{"formula": "ScPdGe", "sg": "P-62m", "case": "neutral palladium monovacancy (V_Pd), Pd-rich", "xc": "r²SCAN", "formation energy [eV]": 2.1}